{"formula": "c-BAs", "xc": "HSE", "Nv*K* for holes (HSE06)": 2.1, "smallest eigenvalue of the HSE06 hole effective mass tensor [mₑ]": 0.33, "largest principal hole effective mass (HSE06) [mₑ]": 0.33, "minimum vertical separation between the two highest valence bands near the VBM (HSE06) [eV]": 0.00, "assured p-type complexity factor at the HSE06 level": 2.1, "assured hole DOS mass mdh calculated with the HSE06 hybrid functional [mₑ]": 0.55}